Within r2SCAN meta-GGA, ScNbC2 (R-3m) is found to have a density of 5.71 g/cm³, an energy above competing phases of -39 meV/atom, a cohesive energy of 7.16 eV/atom and a states at Fermi level of 0.13 per eV per atom.